| crystal | method | remark | result |
|---|---|---|---|
| film of cubic Si(100) on trigonal Sm$_{2}$O$_{2}$S(01$\bar{1}$1) | r2SCAN+rVV10 | - | ideal work of separation 1.35 J m-2; shortest nearest-neighbour distance across the interface 1.71 Å; interface dipole 2.01 eV |
| film of B1 KF(100) on tetragonal CaHI(001) | r2SCAN+rVV10 | - | ideal work of separation 0.172 J m-2; shortest nearest-neighbour distance across the interface 3.59 Å; interface dipole -0.364 eV |
| film of ilmenite-type CaSnO$_{3}$(10$\bar{1}$4) on cubic SiGe(110) | r2SCAN+rVV10 | - | ideal work of separation 2.09 J m-2; shortest nearest-neighbour distance across the interface 1.67 Å; interface dipole -0.829 eV |
| film of hexagonal Zn(10$\bar{1}$0) on tetragonal Mo$_{5}$Si$_{3}$(101) | r2SCAN+rVV10 | - | ideal work of separation 3.01 J m-2; shortest nearest-neighbour distance across the interface 2.49 Å; Φ(Zn) − Φ(Mo$_{5}$Si$_{3}$) -0.17 eV |
| film of orthorhombic PtSi(101) on rhombohedral Sb$_{2}$Te$_{3}$(0001) | r2SCAN+rVV10 | this method failed a lab check: work of separation | ideal work of separation 0.80 J m-2 |
| film of half-Heusler ThNiSn(100) on tetragonal BPO$_{4}$(100) | r2SCAN+rVV10 | - | ideal work of separation 0.77 J m-2; shortest nearest-neighbour distance across the interface 2.09 Å; interface dipole -1.11 eV |
| film of rhombohedral Bi$_{2}$Te$_{3}$(0001) on rhombohedral MgAl$_{2}$Se$_{4}$(0001) | r2SCAN+rVV10 | - | ideal work of separation 0.195 J m-2; shortest nearest-neighbour distance across the interface 3.84 Å; interface dipole 0.0900 eV |
| film of orthorhombic LaYO$_{3}$(100) on tetragonal AlInP$_{2}$(001) [zincblende (100)] | r2SCAN+rVV10 | - | ideal work of separation 0.948 J m-2; shortest nearest-neighbour distance across the interface 2.13 Å; interface dipole -1.06 eV |
| Im-3m Li(100) on I4/mcm Co2B(110) | r2SCAN+rVV10 | - | ideal work of separation 2.65 J m-2; shortest nearest-neighbour distance across the interface 2.41 Å; Φ(Li) − Φ(Co$_{2}$B) -1.79 eV |
| film of tetragonal CsAgO(110) on tetragonal Ga$_{2}$AsP(100) [zincblende (110)] | r2SCAN+rVV10 | - | ideal work of separation 0.36 J m-2; shortest nearest-neighbour distance across the interface 2.77 Å; interface dipole -1.94 eV |
| C2/m Ga2O3(100) on Pnma NdBO3(011) | r2SCAN+rVV10 | - | ideal work of separation 0.96 J m-2; shortest nearest-neighbour distance across the interface 1.92 Å; interface dipole 1.33 eV |
| Fm-3m Pd(100) on Cmcm VB(010) | r2SCAN+rVV10 | - | ideal work of separation 5.15 J m-2; shortest nearest-neighbour distance across the interface 2.35 Å; Φ(Pd) − Φ(VB) 1.27 eV |
| C2/m Pt3Si(10-1) on P63/mmc LaSeF(10-10) | r2SCAN+rVV10 | this method failed a lab check: work of separation | ideal work of separation 0.45 J m-2 |
| Pm-3m BaMoO3(110) on F-43m BAs(110) | r2SCAN+rVV10 | this method failed a lab check: work of separation | ideal work of separation 1.61 J m-2 |
| film of tetragonal TiAlN$_{2}$(001) [rock salt (100)] on tetragonal TiAl(110) | r2SCAN+rVV10 | - | ideal work of separation 3.74 J m-2; shortest nearest-neighbour distance across the interface 2.28 Å; Φ(TiAlN$_{2}$) − Φ(TiAl) -2.21 eV |
| Fd-3m SrPd2(100) on P-3m1 Ag2F(01-11) | r2SCAN+rVV10 | - | ideal work of separation 1.83 J m-2; shortest nearest-neighbour distance across the interface 2.33 Å; Φ(SrPd$_{2}$) − Φ(Ag$_{2}$F) -0.859 eV |
| film of triclinic HfZrO$_{4}$(001) [baddeleyite (001)] on rhombohedral BaSiF$_{6}$(10$\bar{1}$0) | r2SCAN+rVV10 | - | ideal work of separation 0.674 J m-2; shortest nearest-neighbour distance across the interface 2.28 Å; interface dipole 0.974 eV |
| film of B1 HoS(100) on D03 Fe$_{3}$Si(100) | r2SCAN+rVV10 | - | ideal work of separation 1.86 J m-2; shortest nearest-neighbour distance across the interface 2.57 Å; Φ(HoS) − Φ(Fe$_{3}$Si) -1.60 eV |
| film of monoclinic Ba$_{2}$Bi$_{2}$O$_{5}$(10$\bar{1}$) on rhombohedral Sb$_{2}$Te$_{3}$(0001) | r2SCAN+rVV10 | - | ideal work of separation 0.293 J m-2; shortest nearest-neighbour distance across the interface 3.12 Å; interface dipole -0.573 eV |
| CuAu(101) in contact with paratellurite-structured TeO$_{2}$(100) | r2SCAN+rVV10 | this method failed a lab check: a work of adhesion's change between two substrates | ideal work of separation 0.390 J m-2; effective work of adhesion min(W$_{sep}$, 2γ_metal) 0.389 J m-2; Young–Dupré contact angle 136 degrees |
| film of face-centered cubic Pb(110) on cubic TiPtGe(110) | r2SCAN+rVV10 | this method failed a lab check: work of separation | ideal work of separation 1.73 J m-2 |
| film of P-Ti$_{3}$AlC(100) on L12-ordered CuAu$_{3}$(110), fit 4 | r2SCAN+rVV10 | - | ideal work of separation 3.43 J m-2; shortest nearest-neighbour distance across the interface 2.60 Å; Φ(Ti$_{3}$AlC) − Φ(CuAu$_{3}$) -1.25 eV |
| film of cubic BaS(100) on cubic CdS(110) | r2SCAN+rVV10 | - | ideal work of separation 0.484 J m-2; shortest nearest-neighbour distance across the interface 2.62 Å; interface dipole -1.98 eV |
| Pm-3m VIr3(110) on F-43m AlSb(110) | r2SCAN+rVV10 | this method failed a lab check: work of separation | ideal work of separation 3.27 J m-2 |